Calculations on Mg2SnPbS2Se2 (Cm) (uniaxial strain ∥ [001]: +2%, transverse dimensions constant) with PBEsol yield a lowest Γ-point phonon frequency excluding acoustic modes (imaginary reported as negative) of 53.80 1/cm.
Calculations on LaY2LuO6 (P3m1) with MACE-MPA-0 (machine-learned potential) yield a lowest Γ-point phonon frequency excluding acoustic modes (imaginary reported as negative) of 61.61 1/cm.